Simulation summary

HgCd (P4/mmm) by anisotropic Eliashberg theory in PBEsol → critical temperature within the anisotropic Migdal–Eliashberg formalism 2.4 K [experiment: HgCd (tetragonal, I4/mmm): superconducting temperature 1.77 K]
LuB2 (P6/mmm), on the lattice of MgB2 by GGA-PBE → N(E) within ~0.2 eV of E<sub>F</sub> 0.279 states/eV per atom, ⟨v<sub>F</sub>⟩ 7.073 10⁵ m/s
C (Fmmm, No. 69), nanosheet, 4 layers by r2SCAN+rVV10 → cleavage energy E<sub>cl</sub> 0.41 J/m^2
BaAu<sub>2</sub> (P6/mmm, No. 191), -0.5% biaxial strain in the (10-10) plane by GGA-PBEsol → calculated band gap 0.00 eV
LiCo<sub>3</sub>S<sub>4</sub> (I-42m, No. 121), double counting: fixed, kelvin: 600 by PBEsol+DMFT at 600 K with a fixed double counting → magnetic-ion contribution to the states at the poorer edge of the DMFT gap (0 if there is no gap or a wide band sets it) 0.0 %, DMFT lasting moment m averaged over the Co sites 1.0 μ_B
ThPt<sub>2</sub>Si<sub>2</sub> (P4/nmm, No. 129) by r²SCAN → RMS Fermi velocity v<sub>F</sub>,rms 6.19 10⁵ m/s
Co<sub>5</sub>Pt (P-62m, No. 189) by r²SCAN → total magnetic moment per atom 1.59 μB/atom
Li<sub>2</sub>Sn<sub>3</sub> (P4/mmm, No. 123) by r2SCAN, from the optical spectrum → plasma frequency of the Drude term 8.23 eV
LiPt<sub>2</sub>Ga (Fm-3m, No. 225) by r²SCAN → total magnetic moment per atom 0.00 μB/atom
1T-SnSSe, +2% biaxial strain in the (0001) plane by PBE+D3(BJ) → elastic tensor component C<sub>33</sub> 28.99 GPa, elastic tensor component C<sub>44</sub> 12.35 GPa, total energy per atom referenced to zero strain 6.946 meV/atom, mean in-plane stress σ<sub>∥</sub> (positive = tensile) 2.349 GPa, ν<sub>H</sub> 0.244
LaF<sub>3</sub> (R-3c, No. 167) by r2SCAN+rVV10 → theoretical density 5.90 g/cm^3, energy relative to competing phases 157 meV/atom, cohesive energy 6.10 eV atom⁻¹ [experiment: LaF3 (P-3c1): density 6 g/cm³, cohesive energy 6.13 eV per atom (heats of formation)]
AuCu3-type YIn<sub>3</sub> (Pm-3m, No. 221) by PET-OMAD-S (machine-learned potential) → ΔH<sub>f</sub> -0.49 eV atom⁻¹